melt-quenched amorphous Zn$_{0.63}$In$_{0.26}$Sn$_{0.11}$O$_{x}$ / r²SCAN+rVV10 (remark: a learned potential made the glass; this method failed its lab check; its conductivities tend to be low) / thermal conductivity (Allen-Feldman, 600 K) 0.902 W/(m K)
melt-quenched amorphous Se$_{0.42}$Ge$_{0.31}$Sb$_{0.16}$As$_{0.11}$ / r²SCAN+rVV10 (remark: a learned potential made the glass; this method failed its lab check; its conductivities tend to be low) / thermal conductivity (Allen-Feldman, 600 K) 0.173 W/(m K)
melt-quenched amorphous boron-nitrogen-hydrogen (39 at.% B, 26 at.% N and 35 at.% H, 1.960 g/cc) / r²SCAN+rVV10 (remark: a learned potential made the glass; this method failed its lab check; its conductivities tend to be low) / thermal conductivity (Allen-Feldman, 100 K) 0.369 W/(m K) / thermal conductivity (Allen-Feldman, 150 K) 0.580 W/(m K) / thermal conductivity (Allen-Feldman, 200 K) 0.764 W/(m K) / thermal conductivity (Allen-Feldman, 250 K) 0.920 W/(m K) / thermal conductivity (Allen-Feldman, 400 K) 1.25 W/(m K) / thermal conductivity (Allen-Feldman, 500 K) 1.38 W/(m K)
melt-quenched amorphous Ta$_{0.8}$Hf$_{0.13}$Si$_{0.07}$O$_{2.4}$ / r²SCAN+rVV10 (remark: a learned potential made the glass; this method failed its lab check; its conductivities tend to be low) / thermal conductivity (Allen-Feldman, 100 K) 0.361 W/(m K) / thermal conductivity (Allen-Feldman, 150 K) 0.478 W/(m K) / thermal conductivity (Allen-Feldman, 200 K) 0.561 W/(m K) / thermal conductivity (Allen-Feldman, 250 K) 0.624 W/(m K) / thermal conductivity (Allen-Feldman, 400 K) 0.733 W/(m K) / thermal conductivity (Allen-Feldman, 500 K) 0.771 W/(m K)
melt-quenched amorphous Ge$_{0.44}$Te$_{0.23}$Si$_{0.21}$Se$_{0.12}$ / r²SCAN+rVV10 (remark: a learned potential made the glass; this method failed its lab check; its conductivities tend to be low) / thermal conductivity (Allen-Feldman, 600 K) 0.199 W/(m K)
melt-quenched amorphous Si$_{0.54}$Al$_{0.33}$Ca$_{0.13}$O$_{1.7}$ / r²SCAN+rVV10 (remark: a learned potential made the glass; the cells have voids; this method failed its lab check; its conductivities tend to be low) / thermal conductivity (Allen-Feldman, 100 K) 0.448 W/(m K) / thermal conductivity (Allen-Feldman, 150 K) 0.628 W/(m K) / thermal conductivity (Allen-Feldman, 200 K) 0.753 W/(m K) / thermal conductivity (Allen-Feldman, 250 K) 0.843 W/(m K) / thermal conductivity (Allen-Feldman, 400 K) 1.00 W/(m K) / thermal conductivity (Allen-Feldman, 500 K) 1.06 W/(m K)
melt-quenched amorphous silicon-hydrogen (69 at.% Si and 31 at.% H, 1.891 g/cc) / r²SCAN+rVV10 (remark: a learned potential made the glass; this method failed its lab check; its conductivities tend to be low) / thermal conductivity (Allen-Feldman, 100 K) 0.308 W/(m K) / thermal conductivity (Allen-Feldman, 150 K) 0.391 W/(m K) / thermal conductivity (Allen-Feldman, 200 K) 0.440 W/(m K) / thermal conductivity (Allen-Feldman, 250 K) 0.471 W/(m K) / thermal conductivity (Allen-Feldman, 400 K) 0.513 W/(m K) / thermal conductivity (Allen-Feldman, 500 K) 0.525 W/(m K)
melt-quenched amorphous Al$_{0.57}$Bi$_{0.43}$O$_{1.5}$ / r²SCAN+rVV10 (remark: a learned potential made the glass; this method failed its lab check; its conductivities tend to be low) / thermal conductivity (Allen-Feldman, 100 K) 0.316 W/(m K) / thermal conductivity (Allen-Feldman, 150 K) 0.453 W/(m K) / thermal conductivity (Allen-Feldman, 200 K) 0.553 W/(m K) / thermal conductivity (Allen-Feldman, 250 K) 0.625 W/(m K) / thermal conductivity (Allen-Feldman, 400 K) 0.741 W/(m K) / thermal conductivity (Allen-Feldman, 500 K) 0.778 W/(m K)
melt-quenched amorphous La$_{0.41}$Ti$_{0.32}$Hf$_{0.27}$O$_{1.79}$ / r²SCAN+rVV10 (remark: a learned potential made the glass; this method failed its lab check; its conductivities tend to be low) / thermal conductivity (Allen-Feldman, 100 K) 0.393 W/(m K) / thermal conductivity (Allen-Feldman, 150 K) 0.537 W/(m K) / thermal conductivity (Allen-Feldman, 200 K) 0.643 W/(m K) / thermal conductivity (Allen-Feldman, 250 K) 0.719 W/(m K) / thermal conductivity (Allen-Feldman, 400 K) 0.841 W/(m K) / thermal conductivity (Allen-Feldman, 500 K) 0.878 W/(m K)
melt-quenched amorphous Sn$_{0.7}$Mg$_{0.3}$O$_{1.7}$ / r²SCAN+rVV10 (remark: a learned potential made the glass; this method failed its lab check; its conductivities tend to be low) / thermal conductivity (Allen-Feldman, 100 K) 0.438 W/(m K) / thermal conductivity (Allen-Feldman, 150 K) 0.603 W/(m K) / thermal conductivity (Allen-Feldman, 200 K) 0.719 W/(m K) / thermal conductivity (Allen-Feldman, 250 K) 0.800 W/(m K) / thermal conductivity (Allen-Feldman, 400 K) 0.926 W/(m K) / thermal conductivity (Allen-Feldman, 500 K) 0.964 W/(m K)
amorphous Sb17As11Se61S11 / r²SCAN+rVV10 (remark: a learned potential made the glass; this method failed its lab check; its conductivities tend to be low) / thermal conductivity (Allen-Feldman, 600 K) 0.151 W/(m K)
melt-quenched amorphous Ge$_{0.36}$Se$_{0.25}$As$_{0.2}$Te$_{0.19}$ / r²SCAN+rVV10 (remark: a learned potential made the glass; this method failed its lab check; its conductivities tend to be low) / thermal conductivity (Allen-Feldman, 600 K) 0.160 W/(m K)